Calculated properties

LaLuO3 (space group Pnma) was studied in DD-RSH-CAM with spin-orbit coupling, where its computed minimum direct energy gap less the fundamental gap with the dielectric-dependent range-separated hybrid DD-RSH-CAM equals 0.00 eV.